Laboratory data

According to lab measurements, YbB6 (Pm-3m, Z = 1, single crystal, nominal composition, not analysed) has a unit-cell volume of 71.32 Å³.

In the laboratory, BePd (CsCl type, Pm-3m, 2 atoms per cell, 298 K) shows a unit-cell volume of 22.43 Å³.